DFT results

Q: What does r2SCAN+D3(BJ) give for PdSe2I6 [P-1] (at 4 GPa)?
A: The lowest optical phonon at the zone centre (negative if imaginary) is 29.63 cm⁻¹.